## Cd6S3SeTe2 [C2]
DFT (PBEsol) results
volume of the conventional unit cell: 676.3 Å³
number of formula units Z: 2
volume per atom: 28.18 Å³

## zinc-blende AlP
DFT (r2SCAN) results
volume of the conventional unit cell: 164.7 Å³
number of formula units Z: 4

## FGdNi12O31Zn7 [Cm]
r2SCAN+U results
volume of the conventional unit cell (Z = 2): 1035 Å³

## FeGaO8Ta2 [Cm]
MACE-MPA-0 (machine-learned potential) results
volume of the conventional unit cell (24 atoms): 314.0 Å³
volume per atom: 13.08 Å³

## Ti2TaMo5 [I4/mmm]
MACE-MPA-0 (machine-learned potential) results
volume of the conventional unit cell (16 atoms): 258.1 Å³

## MoTa2W [F-43m]
hybrid DFT (HSE06) results
volume of the conventional unit cell: 264.7 Å³
number of atoms in the cell: 16

## LaAl2Ge2 [P-3m1]
hybrid DFT (HSE06) results
volume of the conventional unit cell: 112.1 Å³
number of atoms in the cell: 5

## YSiTe3 [P21/c]
r2SCAN+rVV10 results
volume of the conventional unit cell (Z = 4): 603.2 Å³

## Ni3Sn-type LaAl3 [P63/mmc]
MS2 results
volume of the conventional unit cell (Z = 2): 175.2 Å³
volume per atom: 21.90 Å³

## GdTaO4 [P2/c]
CHGNet 0.3.0 (machine-learned potential) results
volume of the conventional unit cell: 156.2 Å³
number of atoms in the cell: 12
volume per atom: 13.01 Å³

## Au4Pd2Pm [I4/mmm]
DFT (r2SCAN) results
volume of the conventional unit cell: 262.2 Å³
number of atoms in the cell: 14

## LaOs4Sb12 [Im-3]
PBE+D3 results
volume of the conventional unit cell: 809.2 Å³
number of atoms in the cell: 34

## HfIn2Pt2 [C2/m]
hybrid DFT (HSE06) results
volume of the conventional unit cell (10 atoms): 201.2 Å³
volume per atom: 20.12 Å³

## CuP4Sn2Tl [I-4]
PET-MAD-S 1.6 (machine-learned potential) results
volume of the conventional unit cell: 381.1 Å³
number of formula units Z: 2

## Ag3CoIn2O6 [C2/m]
DFT (PBEsol) results
volume of the conventional unit cell (24 atoms): 316.5 Å³
volume per atom: 13.19 Å³

## Cs2NiRh2S4 [Cmcm]
PET-OMat-S (machine-learned potential) results
volume of the conventional unit cell: 940.2 Å³
number of formula units Z: 4